Computed values

formula & symmetry & theory & remark & result \\
\hline
GeTe & Pca21 & r2SCAN+D4 & - & net magnetisation 0.00 μB per formula unit \\
Cd1 Cr1 Pt2 & P4/mmm, no. 123 & DFT (r2SCAN) & - & total spin moment per formula unit 0.00 μB \\
V10FeAl & P-3m1 & DFT (r2SCAN) & - & magnetic moment per formula unit 0.00 μB \\
TaMn3Ni12 & Im-3m & DFT (r2SCAN) & - & magnetic moment per formula unit 16.63 μB \\
Ca2 S3 Th1 & P6$_3$/mmc, no. 194 & r2SCAN+rVV10 & - & net moment per formula unit 0.00 μB \\
HfMnFe4 & F-43m & DFT (r2SCAN) & - & total spin moment per formula unit 11.51 μB \\
scheelite GdNbO$_4$ & - & hybrid DFT (HSE06) & other calculations of this phase find no net moment & total magnetic moment per formula unit 7.00 μB \\
VRh3Ga2 & P4/mmm & DFT (r2SCAN) & - & total magnetic moment 0.00 μB per formula unit \\
Se8 Sn5 & R$\bar{3}$m, no. 166 & r2SCAN+rVV10 & - & magnetic moment 0.00 μB per formula unit \\
N1 Sr3 Te1 & Pm$\bar{3}$m, no. 221 & DFT (r2SCAN) & - & total spin moment per formula unit 0.00 μB \\
CuFeOSe & P3m1 & HSE03 & not the ground state & total magnetic moment per formula unit 4.67 μB \\
Al2MnCu & P4/mmm & DFT (PBE) & other calculations of this phase find no net moment & total magnetic moment 2.19 μB per formula unit \\
Cu1 La1 Mn1 & Imma, no. 74 & DFT (PBE) & not the ground state & total magnetic moment per formula unit 2.68 μB \\
Ir1 O3 Ti1 & R3c, no. 161 & EV93 & another spin order may be lower & total spin moment per formula unit 1.0 μB \\
In7 Si2 & Cmcm, no. 63 & DFT (r2SCAN) & - & net magnetic moment 0.00 μB/formula unit \\
AlB2-type MnB$_2$ & - & PBE+D3 & in its own antiferromagnetic order & net magnetisation 0.00 μB per formula unit \\
Co1 Ni2 & Cmcm, no. 63 & DFT (r2SCAN) & - & net moment per formula unit 3.35 μB \\
Bi2 Ni1 Se5 Sr1 & P2$_1$/m, no. 11 & DFT (r2SCAN) & the magnetic order is undecided & magnetic moment 0.02 μB per formula unit \\
Cr1 Cs3 F7 & Pbam, no. 55 & r2SCAN+U & - & total spin moment 2.00 μB/formula unit \\
Cr1 Hf1 Sb2 & P$\bar{3}$m1, no. 164 & DFT (PBEsol) & not the ground state & magnetic moment per formula unit 2.72 μB \\
Co1 Fe3 Ni12 & P4/mmm, no. 123 & r2SCAN+rVV10 & another spin order may be lower & total spin moment 20.23 μB/formula unit \\
hexagonal VSi$_2$ & - & r2SCAN+D4 & - & total spin moment 0.2 μB/formula unit \\
Al5 Ni2 Sc1 & I4/mmm, no. 139 & DFT (r2SCAN) & - & magnetic moment per formula unit 0.00 μB \\
Co1 F6 Ni2 & P312, no. 149 & DFT (PBE) & - & net moment 3.00 μB/formula unit \\
pyrophanite (TiMnO3) & R-3 & DFT (r2SCAN) & not the ground state & net magnetic moment 5.0 μB/formula unit \\
Cu1 P5 Sn3 Zn1 & C2, no. 5 & r2SCAN+rVV10 & - & net magnetisation 0.00 μB per formula unit \\
Ca2 Fe1 Mo1 O6 & P2$_1$/c, no. 14 & DFT (r2SCAN) & - & magnetic moment 4.0 μB per formula unit \\
Hf1 S1 Se3 V1 & P3m1, no. 156 & r2SCAN+rVV10 & another spin order may be lower & net magnetisation 1.06 μB per formula unit \\
Cu2 Ge2 Nd1 & I4/mmm, no. 139 & rMS-RPBEl & other calculations of this phase find no net moment & magnetic moment 3.19 μB/formula unit \\
Cu2 O2 Sr1 & I4$_1$/amd, no. 141 & DFT (r2SCAN) & - & net magnetic moment 0.00 μB/formula unit \\
Ca1 Ni3 & R$\bar{3}$m, no. 166 & DFT (r2SCAN) & - & magnetic moment 1.05 μB/formula unit \\
CoFe3 & P4/mmm & DFT (PBE) & - & net magnetisation 9.08 μB per formula unit \\